Al1 Cu1 Se4 Si1 (I-4, no. 82) by r²SCAN => ab-plane hole mass 2.0 m₀, c-axis hole effective mass 1.6 m₀